crystal  symmetry  theory  result
tetragonal LaPdAsO  No. 129  DFT-r2SCAN  per-atom electron population of the occupied La(5d) states 1.4; DOS-weighted average of E − E_F over occupied La 5d states -4.18 eV; per-atom electron population of the occupied La(4f) states 0.2; DOS-weighted average of E − E_F over occupied La 4f states -3.34 eV; per-atom electron population of the occupied Pd(4d) states 9.2; DOS-weighted average of E − E_F over occupied Pd 4d states -3.78 eV
NiPd4AlAs  P4/mmm  DFT-r2SCAN  per-atom electron population of the occupied As(4s) states 1.6; DOS-weighted average of E − E_F over occupied As 4s states -12.27 eV; per-atom electron population of the occupied As(4p) states 3.5; DOS-weighted average of E − E_F over occupied As 4p states -4.71 eV